DFT results

When Ni2 Ra1 S4 (space group P2₁/m, No. 11) is calculated with r2SCAN, the splitting of the top two valence bands is 0.12 eV. When monocarboaluminate (Ca₄Al₂(CO₃)(OH)₁₂·5H₂O) is calculated with r²SCAN+rVV10, the splitting of the top two valence bands is 0.21 eV.